First-principles data

Crystal  Symmetry  Theory  Result
Nb-Mn compound NbMn  Pm3̄m  r²SCAN  unit cell volume (Z = 1) 28.39 Å³
Zn₂Ni₄RhCoC₂  I4/mmm  r²SCAN  unit cell volume (20 atoms) 215.2 Å³
Lu2InN3  P-3m1  PET-MAD-S 1.6 (machine-learned potential)  unit cell volume (Z = 1) 77.55 Å³
PbSrRu2O6  Fm-3m  LAK  unit cell volume 514.7 Å³; number of formula units Z 4
BaGeO₂S  P4/mmm  GGA-PBEsol  volume of the unit cell 78.20 Å³; number of atoms in the cell 5
C₁₀H₁₀Br₆CuN₂  P1̄  r2SCAN+rVV10  cell volume (58 atoms) 859.6 Å³
SrFeF₆ (strontium iron fluoride)  R3̄  r2SCAN+rVV10  volume of the unit cell (hexagonal axes) 332.2 Å³; number of atoms in the cell 24
Sc-Zr-Ru compound Sc₄ZrRu₅  P4/mmm  GGA-PBEsol  volume of the unit cell 160.9 Å³; number of formula units Z 1; volume per atom 16.09 Å³
NbRuGe (niobium ruthenium germanide)  P6̄m2  DFT-LDA  volume of the conventional unit cell 44.53 Å³; number of atoms in the cell 3
Al₂Ga₂B₃As₇  R3m  HSE  cell volume V (hexagonal axes) 786.9 Å³; number of formula units Z 3
Rb2CaTa2O7  I4/mmm  r2SCAN+rVV10  conventional cell volume 350.9 Å³; number of formula units Z 2
TlBaSn₂N₂ (thallium barium tin nitride)  P3̄m1  r2SCAN+rVV10  conventional cell volume (Z = 1) 126.9 Å³
Cu₃Se₂ (copper selenide)  P4̄2₁m  r²SCAN  unit cell volume (Z = 2) 173.4 Å³; volume per atom 17.34 Å³
Pb₂GeSe₃  P3̄m1  GGA-PBEsol  unit-cell volume (Z = 1) 155.9 Å³
Ni-Cu-Au-In compound Ni₄CuAuIn₆  Immm  DFT-LDA  cell volume V (Z = 2) 417.8 Å³
K₂I₃Br  C2/m  r2SCAN+rVV10  unit cell volume 511.4 Å³; number of formula units Z 2; volume per atom 42.62 Å³
RbSnH  Ama2  GGA-PBEsol  unit cell volume 353.5 Å³; number of formula units Z 4; volume per atom 29.46 Å³
FrBe2BO3F2  R32  M06-SX  volume of the conventional unit cell (hexagonal axes, 27 atoms) 376.1 Å³
PtGeS  R3  r²SCAN  unit-cell volume (hexagonal axes, Z = 12) 616.3 Å³
Sc-Ti-Cu-Ga compound ScTiCu₄Ga₂  P4/mmm  GGA-PBEsol  volume of the unit cell 114.4 Å³; number of atoms in the cell 8; volume per atom 14.30 Å³
LaAuS₂ (lanthanum gold sulfide)  P2₁/m  r2SCAN+rVV10  unit-cell volume 221.1 Å³; number of atoms in the cell 8
InGaBAlSb₄  Pm  HSE12s  volume of the conventional unit cell (8 atoms) 219.4 Å³
Fe₂CaSb₃O₈  Ama2  PBE+U  conventional cell volume (56 atoms) 913.9 Å³
ordered Cd₀.₆Mg₀.₄Se₀.₂Te₀.₈  I4̄m2  GGA-PBEsol  unit cell volume 645.2 Å³; number of atoms in the cell 20
BeCu₂SiS₃Se  Cm  PET-MAD-S 1.6+D3(BJ) (machine-learned potential)  conventional cell volume (Z = 2) 271.6 Å³; volume per atom 16.97 Å³
CoNiAu2Sn8  I4/mmm  r2SCAN+rVV10  cell volume V 529.6 Å³; number of formula units Z 2
NaH₂SeI  Pmma  r2SCAN+rVV10  unit cell volume (Z = 2) 246.5 Å³
Zr₆VNiO₂ (zirconium vanadium nickel oxide)  Amm2  GGA-PBEsol  unit cell volume 321.0 Å³; number of atoms in the cell 20
Zr-Co-Ni compound ZrCoNi  Cmcm  EAM (force field)  cell volume (Z = 4) 169.2 Å³
kappa-alumina  -  r²SCAN  unit cell volume 359.2 Å³; number of formula units Z 8; volume per atom 8.980 Å³
cesium ozonide  P2₁/c  GGA-PBEsol  unit cell volume (16 atoms) 319.8 Å³; volume per atom 19.99 Å³
ZrVWSi₆ (zirconium vanadium tungsten silicide)  Fmm2  r²SCAN  unit-cell volume 510.6 Å³; number of atoms in the cell 36